r²SCAN run on Au₃Na (R-3m) finished: ρ = 12.56 g/cm^3, signed distance to the hull of all other phases (positive above) = 8 meV per atom, cohesive energy per atom = 3.13 eV atom⁻¹, density of states at the Fermi level = 0.23 per eV per atom